Q: What does DFT-r2SCAN give for Cu1 Zn2 in C2/m?
A: The Bader volume averaged over Cu sites is 12.8 Å^3 and the Bader volume averaged over Zn sites is 13.0 Å^3.